Computed values

r2SCAN predicts that Ba5Bi2O2 [Ima2] has a cell volume (36 atoms) of 1299 Å³.
r2SCAN+rVV10 gives GeIn2Te4 [R-3m] a unit cell volume (hexagonal axes, 21 atoms) of 633.3 Å³.
PBEsol gives ScZrSi2Bi2 [P4mm] a cell volume V of 127.0 Å³, a number of atoms in the cell of 6 and a volume per atom of 21.17 Å³.
HSE06 predicts that Ag2TiO3 [C2/m] has a conventional cell volume (Z = 4) of 319.4 Å³.
r2SCAN gives Li2TlInF6 [R-3] a volume of the unit cell (hexagonal axes) of 448.8 Å³, a number of formula units Z of 3 and a volume per atom of 14.96 Å³.
PBE gives Pt7Cu [Fm-3m] a unit cell volume (32 atoms) of 485.2 Å³.
r2SCAN0 predicts that WZ InP has a unit cell volume (Z = 2) of 101.1 Å³.
r2SCAN predicts that Ag2In4BiSbS4 [C222] has a volume of the conventional unit cell of 681.4 Å³ and a number of atoms in the cell of 24.
r2SCAN+rVV10 gives NiBSb2 [Cmcm] a unit cell volume of 288.3 Å³ and a number of formula units Z of 4.
PBEsol predicts that rock-salt NaCl [Fm-3m] has a cell volume of 176.6 Å³ and a number of atoms in the cell of 8.
vdW-DF2 predicts that LiSr2CuO4 [P4/mmm] has a volume of the conventional unit cell of 113.2 Å³ and a number of atoms in the cell of 8.
PBEsol gives Ba2ZnO2Cl2 [C2/m] a volume of the unit cell of 318.3 Å³ and a number of atoms in the cell of 14.